Computed values

Q: What does RPBE give for a (31-1) slab of monoclinic Hf2Nb2C3 (hafnium niobium carbide) (space group C2/m, monoclinic)?
A: The Ead of O using RPBE is -2.11 eV, the Ead of C using RPBE is 0.44 eV and the carbon adsorption energy minus oxygen adsorption energy calculated with the RPBE functional is 2.56 eV.